DFT results

* In3Ga2B2As7 (R3m): PET-OMAD-S (machine-learned potential) unit cell volume (hexagonal axes, 42 atoms) 936.8 Å³
* Cu2ZnCl4 (I-42m, No. 121): PET-OMat-S (machine-learned potential) unit-cell volume 317.1 Å³, number of atoms in the cell 14
* BaGe2Sn3 (P6/mmm, No. 191): optB88-vdW cell volume (6 atoms) 180.1 Å³
* Zr2MnZn3 (R-3m, No. 166): DFT-PBEsol cell volume (hexagonal axes, 18 atoms) 283.5 Å³
* CuNbBr6 (P1): r²SCAN+D4 unit cell volume (Z = 1) 233.5 Å³, volume per atom 29.19 Å³
* ScSn3C3N (Pm, No. 6): DFT-PBEsol cell volume V 124.9 Å³, number of formula units Z 1
* Sr2P (I41/amd, No. 141): DFT-r2SCAN conventional cell volume 493.1 Å³, number of formula units Z 4
* Ta4CrC5 (R-3m, No. 166): SevenNet-l3i5 (machine-learned potential) unit-cell volume (hexagonal axes, 30 atoms) 324.1 Å³
* BaCaSnAs2 (Cmc21, No. 36): MACE-MPA-0 (machine-learned potential) volume of the conventional unit cell (20 atoms) 618.4 Å³
* AlB5N4P2 (Cm, No. 8): rev-vdW-DF2 unit cell volume (Z = 2) 303.2 Å³
* SrLa6Zr7N14 (R-3, No. 148): DFT-r2SCAN cell volume (hexagonal axes, 84 atoms) 1226 Å³, volume per atom 14.60 Å³
* Pt4NbV3 (I4/mmm, No. 139): DFT-r2SCAN unit cell volume 233.2 Å³, number of formula units Z 2